First-principles data

Crystal, Symmetry, Functional, Result
Co2NbSn, Fm-3m, r²SCAN, unit cell volume (16 atoms) 233.8 Å³
B4NPAs2, P-42m, PET-OMat-S (machine-learned potential), volume of the conventional unit cell (8 atoms) 89.88 Å³; volume per atom 11.24 Å³
monoclinic Sb2Te2O7, C2/m, PBEsol, unit cell volume 347.6 Å³; number of atoms in the cell 22
rhombohedral Na2LiBiBr6, R3, r²SCAN+rVV10, unit-cell volume (hexagonal axes) 897.6 Å³; number of atoms in the cell 30
tetragonal MgBeSe2, I-42d, HSE06, unit cell volume (16 atoms) 341.3 Å³; volume per atom 21.33 Å³
3C-SiC, -, r²SCAN+rVV10, unit cell volume 82.48 Å³; number of formula units Z 4
orthorhombic GaAl3SbPAs2, Amm2, PBEsol, unit cell volume 377.6 Å³; number of atoms in the cell 16; volume per atom 23.60 Å³
rhombohedral LuSc3O6, R-3, PBEsol, "conventional cell volume (hexagonal axes, 30 atoms) 383.5 Å³"